{"compound": "rock-salt MgO", "system": "H at an interstitial site (H_i)", "method": "HSE06", "metastable transition level above valence band (+1/0) [eV]": 5.52, "metastable transition level below conduction band (+1/0) [eV]": 1.02, "metastable transition level above valence band (0/-1) [eV]": 4.17, "metastable transition level below conduction band (0/-1) [eV]": 2.37}